{"formula": "Cs3HSe2O8", "sg": "P2_1/m", "xc": "r2SCAN shifted to the HSE06 gap", "n(589 nm) for E ⊥ bc": 1.61, "n_b(589 nm)": 1.64, "refractive index along the c axis at 589 nm": 1.66}
{"formula": "C3H7N3O5", "sg": "C2/c", "xc": "r2SCAN+rVV10 shifted to the HSE06 gap", "n (λ = 589 nm, E at 19° to a)": 1.42, "n_b(589 nm)": 1.75, "index of refraction at 589 nm for light polarized 43° from the c-axis": 1.75}
{"formula": "RhRbS2", "sg": "R-3m", "xc": "r2SCAN shifted to the HSE06 gap", "n_o(589 nm)": 3.48, "refractive index along the c axis at 589 nm": 2.68}